Calculated properties

Calculations on Pt5AuSi (P4/mmm) with r2SCAN yield an electric field gradient asymmetry η at the silicon nucleus of 0.00.